Computed values

formula & space group & case & theory & ⟨d$_{NN}$⟩ (As site, 4-fold coordination) [Å] \\
\hline
AsNO & P-4 & on the lattice of PNO & r2SCAN & 1.745 \\